Calculated properties

| compound | symmetry | system | functional | calculated band gap [eV] |
|---|---|---|---|---|
| La2Cu3In5 | Ibam | - | r²SCAN | 0.00 |
| tetragonal Co4PtAl5 | P4/mmm | biaxially strained by -1.6% in the (001) plane | optB88-vdW | 0.00 |
| monoclinic Pd2Ni3In2 | C2/m | - | HSEsol | 0.00 |
| tetragonal BaMnNiAs2 | I-4m2 | magnetic ordering: 120° spiral | r²SCAN | 0.00 |
| trigonal Sr3OS2 | P-3m1 | - | r²SCAN | 2.84 |
| rhombohedral CuCrSe2 | R3m | - | HSE06 | 0.94 |
| monoclinic VCo3Pd2 | C2/m | in the VCo3Ni2 lattice | N12 | 0.00 |
| orthorhombic ZnRuGa | Pmmm | - | HSE06 | 0.00 |